Computed values

Br$_2$K$_6$O$_4$Si (space group F$\bar{4}$3m) | r2SCAN+rVV10 | unit cell volume (52 atoms): 1278 Å³
Ga$_4$IrRh$_3$Y$_2$ (space group P$\bar{4}$m2) | r2SCAN meta-GGA | unit cell volume: 177.9 Å³ | number of formula units Z: 1
AgZnIn (space group F-43m) | HSE06 hybrid DFT | unit cell volume (Z = 4): 258.5 Å³ | volume per atom: 21.55 Å³
3C-GaP | GGA-PBE | unit cell volume: 166.9 Å³ | number of formula units Z: 4
MnV$_2$ (space group I4/mmm) | r2SCAN meta-GGA | unit cell volume (6 atoms): 74.22 Å³
AuMgPtSc (space group F$\bar{4}$3m) | GGA-PBEsol | unit cell volume: 274.7 Å³ | number of atoms in the cell: 16
NbZn (space group P4/mmm) | r2SCAN meta-GGA | unit cell volume (2 atoms): 31.74 Å³
KGe3As3 (space group C2/m) | r2SCAN+rVV10 | unit cell volume (28 atoms): 737.8 Å³
CaO$_2$ (space group I4$_1$/amd) | DFT-LDA | unit cell volume: 192.3 Å³ | number of formula units Z: 4 | volume per atom: 16.02 Å³
YScV2O8 (space group I-4m2) | r2SCAN meta-GGA | unit cell volume (24 atoms): 300.5 Å³
Al$_4$B$_7$GaN$_{12}$ (space group P3m1) | GGA-PBEsol | unit cell volume: 187.5 Å³ | number of formula units Z: 1
CdCs$_2$Ge$_3$S$_8$ (space group P2$_1$2$_1$2$_1$) | r2SCAN meta-GGA | unit cell volume (56 atoms): 1677 Å³